{"formula": "Sc₃Hf₃FeAs₂", "sg": "No. 189", "xc": "DFT-r2SCAN", "distance to the convex hull [meV/atom]": 79, "crystal binding energy relative to isolated atoms [eV atom⁻¹]": 5.32, "total DOS at the Fermi energy [per eV per atom]": 0.59, "Sommerfeld constant without mass enhancement [mJ/(mol K²)]": 12.51, "mass per unit volume [g/cm3]": 8.21, "formation energy E_f calculated with spin–orbit coupling (SOC) [eV atom⁻¹]": -0.702}
{"formula": "monoclinic Nb₆C₅", "sg": "No. 12", "xc": "DFT-r2SCAN", "constant-volume heat capacity (Cv, 50 K) [J/(mol K)]": 20, "constant-volume heat capacity (Cv, 100 K) [J/(mol K)]": 79, "constant-volume heat capacity (Cv, 200 K) [J/(mol K)]": 157, "constant-volume heat capacity (Cv, 298 K) [J/(mol K)]": 202, "constant-volume heat capacity (Cv, 600 K) [J/(mol K)]": 252, "constant-volume heat capacity (Cv, 1000 K) [J/(mol K)]": 266}